Computed values

We ran r2SCAN meta-GGA on trigonal BiZrNbO6 (P-31c, #163) and found that its stiffness coefficient c11 is 291 GPa, its stiffness coefficient c12 is 140 GPa, its stiffness coefficient c13 is 97.0 GPa, its stiffness coefficient c33 is 152 GPa, its stiffness coefficient c44 is 71.0 GPa and its stiffness coefficient c15 is 18.5 GPa.

When interstitial Sb in BaMg2Sb2 (P-3m1) is calculated with HSE06 hybrid DFT (remark: further charges may be stable), the trap level E_t − E_v (0/-1) is 1.06 eV and the trap depth E_c − E_t (0/-1) is 0.30 eV.

We ran r²SCAN+rVV10 on triclinic C15H17NO4 (P-1, #2) and found that its effective hole mass parallel to a is 3.9 mₑ.

We ran HSE06 hybrid DFT on a (100) film of HfGeTe (about 10 Å thick, with Sn for the outermost Ge) and found that its calculated energy gap is 0.0 eV.

We ran WC on tetragonal NaLi2CrO4(100) (I-42m, #121) (7.5 Å thick film) (remark: doubtful: it includes the strain energy of another functional's geometry) and found that its E_surf is 0.8 J/m^2.

When tetragonal Mg2Pd5Sb2 (P4/mmm, #123) is calculated with r2SCAN meta-GGA, the N_4d(E_F) of Pd in states/(eV·Pd atom) is 0.26, the N_5s(E_F) of Sb in states/(eV·Sb atom) is 0.059 and the N_5p(E_F) of Sb in states/(eV·Sb atom) is 0.50.

We ran r2SCAN meta-GGA on Cr9C7N2 (Immm) and found that its maximum magnetic moment on an individual atom is 2.13 Bohr magnetons, its magnetic polarization J is 1.33 T, its absolute value of the spin polarization at E_F is 54 % and its energetic preference for ferromagnetism over the lowest-lying alternative ordering is 16 meV per magnetic atom.

When tetragonal La6Au3N2 (I4/mmm, #139) is calculated with r2SCAN meta-GGA, the unscreened free-electron (Drude) plasma energy is 3.09 eV, the lowest principal unscreened plasma frequency is 0.89 eV, the lowest plasmon energy is 11.30 eV, the localised surface plasmon Q factor (−ε_1/ε_2) for 633 nm light is 0.42, the solar absorptivity of the opaque material is 43 % and the light transmittance τ_v of a 10 nm layer is 49 %.

We ran r²SCAN with HSE06 band edges on N on the S site in triclinic Ag2CdZn3Ga2S8 (P1, #1) (Wyckoff position 1a at (0.85, 0.82, 0.74), chemical potentials most favourable to the defect) and found that its formation energy E_f of the defect with charge +1 for a Fermi level at the top of the valence band is 4.05 eV, its formation energy E_f of the defect with charge 0 for a Fermi level at the top of the valence band is 3.34 eV and its formation energy E_f of the defect with charge -1 for a Fermi level at the top of the valence band is 4.07 eV.

In the lab, unstrained SiO2 (quartz, P3121) shows a refractive index of 1.55 (visible range). In the lab, unstrained SiO2 (α-quartz, P3121) shows an exciton binding energy of 0.6 eV (single crystal, approximate, absorption edge minus first exciton peak). When beta-cristobalite silica (I-42d, #122) (+4.5% equibiaxial strain in (110), other strain components zero) is calculated with G0W0+BSE, the lowest direct exciton binding energy is 1.418 eV and the n(589 nm) with excitonic effects is 1.477.

We ran r2SCAN meta-GGA on tetragonal CaPt3P (P4/nmm, #129) and found that its free-carrier plasma frequency is 3.7 eV, its root mean square electron velocity on the Fermi surface is 0.47 ×10⁶ m/s, its D(E_F) including both spins is 0.43 per eV per atom, its dimensionless electron–phonon coupling (EPC) strength λ is 1.15, its λ_tr is 0.94 and its median phonon energy weighted by α_tr²F(ω)/ω is 7.9 meV.

We ran r2SCAN meta-GGA on Fr2AgF6 (I4/mmm) and found that its electron effective mass m* is 17.00 mₑ.